compound	space group	system	theory	result
Ti2Co2Ni	Cmcm	-	r²SCAN	mean Bader charge (Ti) 1.34 e; mean Bader charge (Co) -0.81 e; mean Bader charge (Ni) -1.06 e
BaCa	Pmma	-	r²SCAN	daylight through a 10 nm film 43 %; width of hyperbolic range 0.00 eV; mean interband ε2 from 800 to 2500 nm 22
SnIrTe	P21/c	-	r²SCAN	volume 22.8 Å³/atom
Pb in place of Ge or Si at the interface of Ge on Si(001)	-	1.69×10¹⁴ per cm²	r²SCAN	segregation energy (from the interior of Si) -0.08 eV; segregation energy (from the interior of Ge) -0.01 eV; partition energy (inside Ge less inside Si) -0.08 eV; shift of the band offsets (Ge less Si) -0.02 eV